Computed values

Ru4PdGa5 [P4/mmm]
functional: DFT-r2SCAN
colour parameter L*: 69
CIE 1976 a* coordinate: -1
CIELAB b*: -5
chroma C*: 5

V3W3Mo2 [No. 71]
functional: DFT-r2SCAN
colour parameter L*: 80
CIE 1976 a* coordinate: 2
CIELAB b*: 0.00
chroma C*: 2

ScPt2 [No. 62]
functional: DFT-r2SCAN
colour parameter L*: 77
CIE 1976 a* coordinate: 1
CIELAB b*: 4
chroma C*: 4

YMgZr [Pmmn]
functional: DFT-r2SCAN
colour parameter L*: 84
CIE 1976 a* coordinate: -1
CIELAB b*: 2
chroma C*: 2

SrNbTeO6 [No. 163]
functional: DFT-r2SCAN
colour parameter L*: 56
CIE 1976 a* coordinate: 3
CIELAB b*: 42
chroma C*: 42

MgRhPdAl [No. 216]
functional: DFT-r2SCAN
colour parameter L*: 76
CIE 1976 a* coordinate: 4
CIELAB b*: 6
chroma C*: 7

La6CoRhIr2 [No. 146]
functional: DFT-r2SCAN
colour parameter L*: 75
CIE 1976 a* coordinate: -1
CIELAB b*: -1
chroma C*: 1

Mg4PdAg [No. 216]
functional: DFT-r2SCAN
colour parameter L*: 90
CIE 1976 a* coordinate: 0.00
CIELAB b*: 2
chroma C*: 2

NiPd3Sb2 [Ibam]
functional: DFT-r2SCAN
colour parameter L*: 77
CIE 1976 a* coordinate: 3
CIELAB b*: 9
chroma C*: 10

ZrZn2Sn [No. 123]
functional: DFT-r2SCAN
colour parameter L*: 78
CIE 1976 a* coordinate: -2
CIELAB b*: -1
chroma C*: 2

Ni12CuB5 [Immm]
functional: DFT-r2SCAN
colour parameter L*: 83
CIE 1976 a* coordinate: 0.00
CIELAB b*: 4
chroma C*: 4

MgHfCo4 [F-43m]
functional: DFT-r2SCAN
colour parameter L*: 80
CIE 1976 a* coordinate: 4
CIELAB b*: 4
chroma C*: 5

Mg4Pd3 [R-3]
functional: DFT-r2SCAN
colour parameter L*: 85
CIE 1976 a* coordinate: 5
CIELAB b*: 18
chroma C*: 18

La2PtCu [Amm2]
functional: DFT-r2SCAN
colour parameter L*: 74
CIE 1976 a* coordinate: -1
CIELAB b*: 9
chroma C*: 9

Ca4Pd2PtAg [No. 166]
functional: DFT-r2SCAN
colour parameter L*: 85
CIE 1976 a* coordinate: 2
CIELAB b*: 11
chroma C*: 11

Sc2Co3Al9 [No. 63]
functional: DFT-r2SCAN
colour parameter L*: 77
CIE 1976 a* coordinate: 0.00
CIELAB b*: -1
chroma C*: 1

YIn2SnSe4 [No. 10]
functional: r2SCAN+rVV10
colour parameter L*: 69
CIE 1976 a* coordinate: -3
CIELAB b*: -1
chroma C*: 3

YSnGe [No. 63]
functional: DFT-r2SCAN
colour parameter L*: 76
CIE 1976 a* coordinate: 2
CIELAB b*: 3
chroma C*: 3

TiTa2Nb [No. 216]
functional: DFT-r2SCAN
colour parameter L*: 73
CIE 1976 a* coordinate: 4
CIELAB b*: -2
chroma C*: 5

CsRb2HfBr8 [No. 10]
functional: r2SCAN+rVV10
colour parameter L*: 33
CIE 1976 a* coordinate: 3
CIELAB b*: -6
chroma C*: 6

MgAgIn [No. 189]
functional: DFT-r2SCAN
colour parameter L*: 91
CIE 1976 a* coordinate: -2
CIELAB b*: -2
chroma C*: 3

La2Pd4GaSi3 [No. 115]
functional: DFT-r2SCAN
colour parameter L*: 76
CIE 1976 a* coordinate: 3
CIELAB b*: 8
chroma C*: 9

CaAu2Al [No. 62]
functional: DFT-r2SCAN
colour parameter L*: 81
CIE 1976 a* coordinate: 1
CIELAB b*: 0.00
chroma C*: 1

Pd6CuSb [No. 123]
functional: DFT-r2SCAN
colour parameter L*: 83
CIE 1976 a* coordinate: 1
CIELAB b*: 2
chroma C*: 3

MgIn3Sn2 [Cmmm]
functional: DFT-r2SCAN
colour parameter L*: 95
CIE 1976 a* coordinate: 0.00
CIELAB b*: 0.00
chroma C*: 0.00

Lu2Mo2C3 [No. 12]
functional: DFT-r2SCAN
colour parameter L*: 73
CIE 1976 a* coordinate: -1
CIELAB b*: 3
chroma C*: 3

YMo2Ga2 [No. 139]
functional: DFT-r2SCAN
colour parameter L*: 81
CIE 1976 a* coordinate: -4
CIELAB b*: 0.00
chroma C*: 4

Sc4NiZnGa2 [No. 166]
functional: DFT-r2SCAN
colour parameter L*: 75
CIE 1976 a* coordinate: -1
CIELAB b*: 0.00
chroma C*: 1

Li2Sn5 [No. 127]
functional: DFT-r2SCAN
colour parameter L*: 95
CIE 1976 a* coordinate: -1
CIELAB b*: 0.00
chroma C*: 1

Pt6CuZn5 [No. 71]
functional: DFT-r2SCAN
colour parameter L*: 80
CIE 1976 a* coordinate: 0.00
CIELAB b*: 4
chroma C*: 4

CaPdGaSn [R3m]
functional: DFT-r2SCAN
colour parameter L*: 76
CIE 1976 a* coordinate: 3
CIELAB b*: 11
chroma C*: 11

ScW2 [Fd-3m]
functional: DFT-r2SCAN
colour parameter L*: 83
CIE 1976 a* coordinate: -5
CIELAB b*: 2
chroma C*: 6